{"compound": "SiGe", "space_group": "I-4m2", "method": "GFN1-xTB (tight binding)", "unit cell volume [Å³]": 71.56, "number of atoms in the cell": 4}
{"compound": "NaLiCdO₂", "space_group": "#156", "method": "r2SCAN meta-GGA", "unit cell volume (5 atoms) [Å³]": 61.80, "volume per atom [Å³]": 12.36}
{"compound": "V₃W", "space_group": "#63", "method": "PET-OMAD-S (machine-learned potential)", "unit cell volume (16 atoms) [Å³]": 218.0}
{"compound": "ZnSO₄·7H₂O", "space_group": "#19", "method": "revPBE", "unit cell volume [Å³]": 1070, "number of atoms in the cell": 108}
{"compound": "ordered NiGe₀.₂₅Si₀.₇₅", "space_group": "#146", "method": "PET-OMat-S (machine-learned potential)", "unit cell volume (hexagonal axes, 24 atoms) [Å³]": 284.9}
{"compound": "InGeBi", "space_group": "#8", "method": "HISS", "unit cell volume (12 atoms) [Å³]": 314.2, "volume per atom [Å³]": 26.18}
{"compound": "thortveitite-type Mn₂P₂O₇", "method": "revPBE", "unit cell volume (Z = 2) [Å³]": 267.5, "volume per atom [Å³]": 12.16}
{"compound": "AgYPd₂", "space_group": "#123", "method": "DFT-LDA", "unit cell volume (4 atoms) [Å³]": 69.27}
{"compound": "WSiGe", "space_group": "#65", "method": "r2SCAN meta-GGA", "unit cell volume (12 atoms) [Å³]": 171.0}
{"compound": "BaIrAs", "space_group": "#187", "method": "r2SCAN meta-GGA", "unit cell volume (3 atoms) [Å³]": 76.50, "volume per atom [Å³]": 25.50}
{"compound": "Si₂C₃", "space_group": "#74", "method": "r2SCAN+D3(BJ)", "unit cell volume (20 atoms) [Å³]": 219.7}
{"compound": "Sr8LaTa6O24", "space_group": "P1", "method": "HSE06 hybrid DFT", "unit cell volume [Å³]": 1190, "number of formula units Z": 2}
{"compound": "Au₂CdI₄", "space_group": "#121", "method": "PET-OMat-S (machine-learned potential)", "unit cell volume (Z = 2) [Å³]": 547.4, "volume per atom [Å³]": 39.10}
{"compound": "BaHfTe₂", "space_group": "#194", "method": "r2SCAN meta-GGA", "unit cell volume (8 atoms) [Å³]": 249.0, "volume per atom [Å³]": 31.12}
{"compound": "MgVO₃", "space_group": "#63", "method": "r2SCAN meta-GGA", "unit cell volume (20 atoms) [Å³]": 277.2}
{"compound": "Cs₂Hg₃SiTe₆", "space_group": "#15", "method": "r2SCAN meta-GGA", "unit cell volume [Å³]": 3868, "number of atoms in the cell": 96}